cubic Rb₂SnI₆ by HSEsol => volume of the unit cell (36 atoms) 1525 Å³
InAl₂PAs₂ (Immm) by AM05 => volume of the unit cell (12 atoms) 224.9 Å³, volume per atom 18.74 Å³
Co2P2O7 (P21/c) by r2SCAN+U => volume of the unit cell (Z = 2) 236.9 Å³
tetragonal LaSeF by DFT-r2SCAN => volume of the unit cell 123.8 Å³, number of atoms in the cell 6, volume per atom 20.64 Å³
Fe2PdPt3Ni2 (Cmmm) by EAM (force field) => volume of the unit cell (16 atoms) 204.6 Å³
CoNiTe₂ (P3̄m1) by DFT-PBE => volume of the unit cell (4 atoms) 72.27 Å³
Ti₄Nb₃Pd (Pmmm) by DFT-r2SCAN => volume of the unit cell (Z = 1) 135.2 Å³, volume per atom 16.90 Å³
CaPtGa₂O₅ (P2₁/m) by DFT-r2SCAN => volume of the unit cell 213.3 Å³, number of formula units Z 2, volume per atom 11.85 Å³
Li₂PtSb (F4̄3m) by DFT-PBEsol => volume of the unit cell 247.3 Å³, number of atoms in the cell 16, volume per atom 15.46 Å³
La6FeRh2 (P21/c) by DFT-r2SCAN => volume of the unit cell (18 atoms) 531.2 Å³, volume per atom 29.51 Å³
AlInC₃N₆ (R3c) by DFT-PBEsol => volume of the unit cell (hexagonal axes, Z = 6) 812.3 Å³
2H-GaSb by DFT (LDA) => volume of the unit cell (Z = 2) 110.4 Å³, volume per atom 27.61 Å³
TiTaZnC (R3m) by TM => volume of the unit cell (hexagonal axes) 166.1 Å³, number of atoms in the cell 12, volume per atom 13.84 Å³
HfTiMn₃Ge₄ (Fmm2) by DFT-PBEsol => volume of the unit cell (Z = 4) 517.9 Å³
hexagonal delafossite YCuO₂ by SevenNet-0 (machine-learned potential) => volume of the unit cell (8 atoms) 126.1 Å³
BiMnTeO₆ (P2₁/c) by r2SCAN+U => volume of the unit cell 470.9 Å³, number of atoms in the cell 36